DFT results

MgZn4Te5 [P3m1], gap: HSE06, wavelength: 589, thickness: 500 by r²SCAN with independent particles and HSE06's gap, at long wavelengths -> static refractive index in the independent-particle approximation 2.612, zero-frequency birefringence at the independent-particle level 0.003